Computed values

The (010) facet of CrSb(PO$_4$)$_2$ [P2$_1$/m] (top layer 2 O, then CrSbP$_2$O$_4$) was studied in r2SCAN+U, where its change in distance of the outermost O atoms from the slab midplane on relaxation equals 0.00 Å.